Calculated properties

* Sn4Cu2Ni (C2/m, monoclinic): r²SCAN energy above hull 52 meV/atom, cohesive energy 3.66 eV/atom, states at Fermi level 0.33 per eV per atom, unenhanced Sommerfeld coefficient 5.39 mJ/(mol K²), density 8.28 g/cm³, formation energy with spin-orbit coupling -0.013 eV/atom
* La4Sb2AsS (P2/m, monoclinic): r2SCAN+rVV10 energy above hull 27 meV/atom, cohesive energy 5.40 eV/atom, states at Fermi level 0.29 per eV per atom, unenhanced Sommerfeld coefficient 5.52 mJ/(mol K²), density 6.07 g/cm³, formation energy with spin-orbit coupling -1.824 eV/atom
* GaMn2N (P6_3/mmc, hexagonal): r²SCAN energy above hull 35 meV/atom, cohesive energy 3.94 eV/atom, states at Fermi level 0.43 per eV per atom, unenhanced Sommerfeld coefficient 4.00 mJ/(mol K²), density 6.71 g/cm³
* W2Nb3Ta3 (Pmmm, orthorhombic): r²SCAN energy above hull 26 meV/atom, cohesive energy 7.42 eV/atom, states at Fermi level 1.07 per eV per atom, unenhanced Sommerfeld coefficient 20.24 mJ/(mol K²), density 14.22 g/cm³, formation energy with spin-orbit coupling -0.028 eV/atom
* PtNi4Ca2Ge3 (P-4m2, tetragonal): r²SCAN energy above hull 89 meV/atom, cohesive energy 4.51 eV/atom, states at Fermi level 0.76 per eV per atom, unenhanced Sommerfeld coefficient 17.8 mJ/(mol K²), density 7.46 g/cm³, formation energy with spin-orbit coupling -0.500 eV/atom
* TiZrAs2 (P6_3mc, hexagonal): r²SCAN energy above hull 9 meV/atom, cohesive energy 5.22 eV/atom, states at Fermi level 0.41 per eV per atom, unenhanced Sommerfeld coefficient 3.84 mJ/(mol K²), density 6.35 g/cm³
* MgCa3Ba (Pm-3m, cubic): r²SCAN energy above hull 77 meV/atom, cohesive energy 1.96 eV/atom, states at Fermi level 0.98 per eV per atom, unenhanced Sommerfeld coefficient 11.60 mJ/(mol K²), density 2.21 g/cm³
* Co6HoGe6 (P6/mmm, hexagonal): r²SCAN energy above hull 73 meV/atom, states at Fermi level 0.23 per eV per atom, unenhanced Sommerfeld coefficient 7.2 mJ/(mol K²), density 9.19 g/cm³, net moment without 4f moments 0.00 μB per formula unit
* Ta3B2 (P4/mbm, tetragonal): r²SCAN energy above hull 0.0 meV/atom, cohesive energy 7.99 eV/atom, states at Fermi level 0.24 per eV per atom, unenhanced Sommerfeld coefficient 2.85 mJ/(mol K²), density 14.91 g/cm³, formation energy with spin-orbit coupling -0.745 eV/atom; vs expt.: density = 15.01 g/cm³ (D5a, tetragonal)
* AlAu6AgSr2 (C2/m, monoclinic): r²SCAN energy above hull 80 meV/atom, cohesive energy 3.58 eV/atom, states at Fermi level 0.32 per eV per atom, unenhanced Sommerfeld coefficient 7.5 mJ/(mol K²), density 10.49 g/cm³, formation energy with spin-orbit coupling -0.523 eV/atom
* CrRh2Cu (P4/mmm): r²SCAN energy above hull 56 meV/atom, cohesive energy 4.62 eV/atom, states at Fermi level 0.81 per eV per atom, unenhanced Sommerfeld coefficient 7.60 mJ/(mol K²), density 10.19 g/cm³
* Mg2Ag8Sb (C2/m): r²SCAN energy above hull 81 meV/atom, cohesive energy 2.69 eV/atom, states at Fermi level 0.29 per eV per atom, unenhanced Sommerfeld coefficient 7.5 mJ/(mol K²), density 8.56 g/cm³, formation energy with spin-orbit coupling -0.060 eV/atom
* ScLa3Ba3Te8 (R-3m, rhombohedral): r2SCAN+rVV10 energy above hull 64 meV/atom, cohesive energy 4.75 eV/atom, states at Fermi level 0.39 per eV per atom, unenhanced Sommerfeld coefficient 13.7 mJ/(mol K²), density 5.37 g/cm³, formation energy with spin-orbit coupling -1.837 eV/atom
* ZrScSe3 (P-6c2, hexagonal): r²SCAN energy above hull 55 meV/atom, cohesive energy 5.19 eV/atom, states at Fermi level 0.24 per eV per atom, unenhanced Sommerfeld coefficient 2.90 mJ/(mol K²), density 5.08 g/cm³
* SnCu3Se2S2 (C2, monoclinic): r²SCAN energy above hull 3 meV/atom, cohesive energy 3.63 eV/atom, states at Fermi level 0.48 per eV per atom, unenhanced Sommerfeld coefficient 9.12 mJ/(mol K²), density 5.33 g/cm³, formation energy with spin-orbit coupling -0.385 eV/atom
* InPtSr3 (C2/m, monoclinic): r²SCAN energy above hull 94 meV/atom, cohesive energy 3.28 eV/atom, states at Fermi level 0.52 per eV per atom, unenhanced Sommerfeld coefficient 6.10 mJ/(mol K²), density 5.37 g/cm³, formation energy with spin-orbit coupling -0.560 eV/atom